Simulation summary

Q: What does DFT-r2SCAN give for ScMgPtAg (F-43m)?
A: The mean Bader basin volume (Sc) is 10.6 Å³, the mean Bader basin volume (Mg) is 5.8 Å³, the mean Bader basin volume (Pt) is 30.6 Å³ and the mean Bader basin volume (Ag) is 23.4 Å³.

Q: What does r2SCAN+rVV10 give for monoclinic CmSeBr (P2_1/c)?
A: The mean Bader basin volume (Cm) is 20.4 Å³, the mean Bader basin volume (Se) is 32.4 Å³ and the mean Bader basin volume (Br) is 35.3 Å³.

Task: estimate the DFT-r2SCAN result for trigonal Tl4As2O7 (P-3m1).
Answer: mean Bader basin volume (Tl) 27.6 Å³, mean Bader basin volume (As) 8.1 Å³ and mean Bader basin volume (O) 15.5 Å³

Q: What does DFT-r2SCAN give for trigonal Ca2MgZn6 (P-3m1)?
A: The mean Bader basin volume (Ca) is 14.8 Å³, the mean Bader basin volume (Mg) is 9.1 Å³ and the mean Bader basin volume (Zn) is 22.9 Å³.

Q: What does DFT-r2SCAN give for hexagonal Y3Mg3Rh2Al (P-62m)?
A: The mean Bader basin volume (Y) is 17.3 Å³, the mean Bader basin volume (Mg) is 7.7 Å³, the mean Bader basin volume (Rh) is 37.9 Å³ and the mean Bader basin volume (Al) is 43.2 Å³.

Q: What does DFT-r2SCAN give for tetragonal LaIrSbO (P4/nmm)?
A: The mean Bader basin volume (La) is 19.9 Å³, the mean Bader basin volume (Ir) is 22.2 Å³, the mean Bader basin volume (Sb) is 24.7 Å³ and the mean Bader basin volume (O) is 13.6 Å³.

Q: What does DFT-r2SCAN give for tetragonal Ba2CuAu3Sn4 (P-4m2)?
A: The mean Bader basin volume (Ba) is 26.9 Å³, the mean Bader basin volume (Cu) is 18.8 Å³, the mean Bader basin volume (Au) is 28.1 Å³ and the mean Bader basin volume (Sn) is 25.0 Å³.

Q: What does r2SCAN+rVV10 give for triclinic AgH3F6 (P-1)?
A: The mean Bader basin volume (Ag) is 13.2 Å³, the mean Bader basin volume (H) is 1.0 Å³ and the mean Bader basin volume (F) is 14.9 Å³.

Task: estimate the r2SCAN+rVV10 result for monoclinic K8O3Br2 (C2/m).
Answer: mean Bader basin volume (K) 23.3 Å³, mean Bader basin volume (O) 23.8 Å³ and mean Bader basin volume (Br) 50.4 Å³

Q: What does DFT-r2SCAN give for orthorhombic Cr3C (Cmcm)?
A: The mean Bader basin volume (Cr) is 10.4 Å³ and the mean Bader basin volume (C) is 9.4 Å³.

Task: estimate the r2SCAN+rVV10 result for monoclinic BaAgAmS3 (C2/m).
Answer: mean Bader basin volume (Ag) 21.1 Å³, mean Bader basin volume (Ba) 25.9 Å³, mean Bader basin volume (Am) 20.0 Å³ and mean Bader basin volume (S) 27.5 Å³

Q: What does DFT-r2SCAN give for cubic NiPdZnIn (F-43m)?
A: The mean Bader basin volume (Ni) is 13.5 Å³, the mean Bader basin volume (Pd) is 17.5 Å³, the mean Bader basin volume (Zn) is 12.3 Å³ and the mean Bader basin volume (In) is 15.4 Å³.

Q: What does DFT-r2SCAN give for Mg4PdZn3 (P4/mmm)?
A: The mean Bader basin volume (Mg) is 6.1 Å³, the mean Bader basin volume (Pd) is 28.0 Å³ and the mean Bader basin volume (Zn) is 27.5 Å³.

Q: What does DFT-r2SCAN give for trigonal Ag4Zn7Ga (P-3m1)?
A: The mean Bader basin volume (Ag) is 17.1 Å³, the mean Bader basin volume (Zn) is 14.4 Å³ and the mean Bader basin volume (Ga) is 16.5 Å³.

Task: estimate the DFT-r2SCAN result for KTcF8 (P4/nmm).
Answer: mean Bader basin volume (K) 19.6 Å³, mean Bader basin volume (Tc) 7.4 Å³ and mean Bader basin volume (F) 13.0 Å³

Task: estimate the r2SCAN+rVV10 result for rhombohedral Ag6PtCl12 (R-3).
Answer: mean Bader basin volume (Ag) 18.7 Å³, mean Bader basin volume (Pt) 14.3 Å³ and mean Bader basin volume (Cl) 25.2 Å³